First-principles data

Fe5Pb (No. 164)
functional: BEEF-vdW
unit-cell volume: 83.91 Å³
number of formula units Z: 1

BaHgS2 (No. 12)
functional: DFT-PBEsol
volume of the unit cell: 240.3 Å³
number of formula units Z: 2

Ca2Co2Re2Si4Y (No. 119)
functional: DFT-r2SCAN
conventional cell volume (Z = 2): 397.3 Å³

AuGaZn2 (No. 160)
functional: DFT-PBEsol
volume of the conventional unit cell (hexagonal axes): 205.4 Å³
number of atoms in the cell: 12